DFT results

DFT (r2SCAN) predicts that MoGaO2 (No. 2) has a unit cell volume (Z = 12) of 568.3 Å³.
DFT (r2SCAN) gives Pt2Ni3Th (No. 160) a unit cell volume (hexagonal axes, Z = 3) of 280.3 Å³.